Simulation summary

r²SCAN predicts that monoclinic LaMnHfTiO6 (#13) has a unit-cell volume of 489.6 Å³ and a number of atoms in the cell of 40. r²SCAN gives orthorhombic Sc3ZnAl7Ge (#63) a unit-cell volume (Z = 4) of 820.8 Å³. r2SCANh gives rhombohedral Mg2Zn5STe6 (#160) a unit-cell volume (hexagonal axes, 42 atoms) of 1197 Å³ and a volume per atom of 28.50 Å³. PBEsol gives rhombohedral Mg2Lu2Pt3 (#166) a unit-cell volume (hexagonal axes) of 411.4 Å³ and a number of atoms in the cell of 21.